First-principles data

* Al1 Pt4 Si3 Sr2 (No. 115): r²SCAN mean Bader basin volume V$_{Bader}$ of Sr 16.8 Å3, mean Bader basin volume V$_{Bader}$ of Pt 26.0 Å3, mean Bader basin volume V$_{Bader}$ of Al 7.2 Å3, mean Bader basin volume V$_{Bader}$ of Si 13.7 Å3
* Ag1 Mn1 Rb1 Te2 (No. 67): r2SCAN+rVV10 mean Bader basin volume V$_{Bader}$ of Rb 30.2 Å3, mean Bader basin volume V$_{Bader}$ of Ag 25.7 Å3, mean Bader basin volume V$_{Bader}$ of Mn 15.7 Å3, mean Bader basin volume V$_{Bader}$ of Te 44.3 Å3
* Bi2 Mg1 O6 Zr1 (No. 146): r²SCAN mean Bader basin volume V$_{Bader}$ of Bi 18.8 Å3, mean Bader basin volume V$_{Bader}$ of Mg 4.8 Å3, mean Bader basin volume V$_{Bader}$ of Zr 10.2 Å3, mean Bader basin volume V$_{Bader}$ of O 14.1 Å3
* O6 Ru1 Sr1 Zr1 (No. 163): r²SCAN mean Bader basin volume V$_{Bader}$ of Sr 17.7 Å3, mean Bader basin volume V$_{Bader}$ of Zr 10.2 Å3, mean Bader basin volume V$_{Bader}$ of Ru 9.3 Å3, mean Bader basin volume V$_{Bader}$ of O 15.5 Å3
* Rh1 Zn3 (No. 221): r²SCAN mean Bader basin volume V$_{Bader}$ of Rh 17.3 Å3, mean Bader basin volume V$_{Bader}$ of Zn 12.1 Å3
* La3 Sc1 Te6 (No. 58): r2SCAN+rVV10 mean Bader basin volume V$_{Bader}$ of La 23.2 Å3, mean Bader basin volume V$_{Bader}$ of Sc 11.9 Å3, mean Bader basin volume V$_{Bader}$ of Te 40.4 Å3
* Ni1 Pd5 Sc6 (No. 71): r²SCAN mean Bader basin volume V$_{Bader}$ of Sc 10.9 Å3, mean Bader basin volume V$_{Bader}$ of Ni 21.3 Å3, mean Bader basin volume V$_{Bader}$ of Pd 24.7 Å3
* La3 Rh8 Sn1 (No. 160): r²SCAN mean Bader basin volume V$_{Bader}$ of La 19.2 Å3, mean Bader basin volume V$_{Bader}$ of Rh 17.8 Å3, mean Bader basin volume V$_{Bader}$ of Sn 19.8 Å3